Simulation summary

Dilute-limit Sr incorporation in rhombohedral AlTiN2 [R-3m] was studied in r²SCAN, where its ΔH_sol(Sr) equals 2.23 eV, its solution enthalpy ΔH_sol of Sr at the solid solubility limit equals 3.75 eV and its change in supercell volume due to one Sr atom equals 13.6 Å3.